formula  space group  case  method  surface oxygen vacancy formation energy [eV]
TlY₂BiO₇  #2  element: O  r2SCAN  0.81